Calculated properties

compound, space group, functional, remark, result
Ag7Al, Pmmm, PBEsol, -, unit-cell volume (8 atoms) 131.7 Å³
NiSi, "Pmmn, #59", PBE, -, unit-cell volume (4 atoms) 46.82 Å³
Sn₇Si, "P4̄m2, #115", TM, -, unit-cell volume (8 atoms) 259.9 Å³
NiAs-type PtSn, P63/mmc, PET-MAD-S 1.6 (machine-learned potential), -, unit-cell volume 81.05 Å³; number of atoms in the cell 4; volume per atom 20.26 Å³
TiVO4, P21/c, PBE+U, -, unit-cell volume 267.1 Å³; number of atoms in the cell 24
Fe₂CuTlS₄, "Cm, #8", r²SCAN, -, unit-cell volume 398.4 Å³; number of atoms in the cell 16
AuLiB₂C₂, "P3̄m1, #164", rVV10, -, unit-cell volume 64.96 Å³; number of atoms in the cell 6
SnHg₃Pb₂S₆, "P3m1, #156", TM, -, unit-cell volume (Z = 1) 274.9 Å³
AuAlO2, R-3m, r²SCAN, -, "unit-cell volume (hexagonal axes, 12 atoms) 133.6 Å³; volume per atom 11.13 Å³"
Cd₂SiO₄, "R3̄, #148", r²SCAN, -, "unit-cell volume (hexagonal axes, 126 atoms) 1792 Å³"
SnCdCu₂Te₄, "I4̄2m, #121", r²SCAN, -, unit-cell volume 484.2 Å³; number of atoms in the cell 16
Ga₅InAs₆, "P3m1, #156", PBEsol, -, unit-cell volume (12 atoms) 282.8 Å³
InAl3Se4, P63mc, HSE06+D3(BJ), -, unit-cell volume 396.6 Å³; number of formula units Z 2
zinc-blende AlP, F-43m, r2SCAN+D4, -, unit-cell volume 163.0 Å³; number of atoms in the cell 8; volume per atom 20.38 Å³
Ti₅SiSb₂H₂, "I4/mcm, #140", r²SCAN, -, unit-cell volume (Z = 4) 564.4 Å³
In₂TeO₆, "P4₂/mnm, #136", HSE06+D3, -, unit-cell volume 217.1 Å³; number of formula units Z 2
Mg₂SSe, "P3m1, #156", r²SCAN, -, unit-cell volume (4 atoms) 97.30 Å³; volume per atom 24.33 Å³
Al₅Ir₂Ba, "Immm, #71", r²SCAN, -, unit-cell volume 334.9 Å³; number of formula units Z 2; volume per atom 20.93 Å³
Be2CdZnSe4, I-42m, PET-OMat-S (machine-learned potential), -, unit-cell volume 346.7 Å³; number of formula units Z 2
Bi₂CuNi₃, "P6̄m2, #187", PBE, -, unit-cell volume (6 atoms) 98.98 Å³; volume per atom 16.50 Å³
CuAuMg₂, "P4/mmm, #123", PET-OMAD-S (machine-learned potential), -, unit-cell volume (4 atoms) 64.96 Å³; volume per atom 16.24 Å³
Co₄MoTi, "F4̄3m, #216", PBEsol, -, unit-cell volume (Z = 4) 281.0 Å³
PtPd3GeSi3, Pm, PET-OMat-S (machine-learned potential), -, unit-cell volume (Z = 1) 124.5 Å³
Co2In2SnSb, Cm, PET-OMat-S (machine-learned potential), -, unit-cell volume 238.8 Å³; number of atoms in the cell 12
Al₅Co, "P6̄2m, #189", optB88-vdW, -, unit-cell volume (6 atoms) 88.03 Å³; volume per atom 14.67 Å³
BeMgSbH, "P3m1, #156", PBEsol, -, unit-cell volume 60.69 Å³; number of formula units Z 1; volume per atom 15.17 Å³
johachidolite (AlCaB₃O₇), -, r²SCAN, -, unit-cell volume 407.5 Å³; number of formula units Z 4
Ag₂SiF₇, "C2/c, #15", r2SCAN+rVV10, -, unit-cell volume (Z = 4) 479.6 Å³; volume per atom 11.99 Å³
kagome-staircase V₂Ni₃O₈, -, r²SCAN, -, unit-cell volume 547.7 Å³; number of atoms in the cell 52
BeZrSi, "P6₃/mmc, #194", r²SCAN, -, unit-cell volume (Z = 2) 87.18 Å³
FeYB, "P4/nmm, #129", HSE06, doubtful: the cell isn't fully relaxed, unit-cell volume (6 atoms) 96.02 Å³
Zn₄CO, "P1, #1", r²SCAN, -, unit-cell volume 653.3 Å³; number of formula units Z 8